When Ta3S4 (P6_3/m) is calculated with DFT-PBEsol, the conventional cell volume is 261.1 Å³ and the number of formula units Z is 2.